Fe$_{2}$AsS$_{3}$ in P2$_{1}$ by r2SCAN -> volume 14 Å³ per atom
double perovskite Cs2AgAsCl6 in Fm-3m by r2SCAN -> energy of formation -1.4 eV per atom